We ran BEEF-vdW on Nb₆PtAl (Pm-3) and found that its volume of the conventional unit cell (Z = 1) is 140.2 Å³. We ran MACE-MPA-0 (machine-learned potential) on Zn₈S₅Se₃ (P3m1) and found that its volume of the conventional unit cell is 344.3 Å³ and its number of atoms in the cell is 16. We ran r2SCAN on NaMn₂P₂ (I4/mmm) and found that its volume of the conventional unit cell (10 atoms) is 173.1 Å³ and its volume per atom is 17.31 Å³. When AlBN₂ (P-4m2) is calculated with PBE, the volume of the conventional unit cell is 32.75 Å³ and the number of atoms in the cell is 4.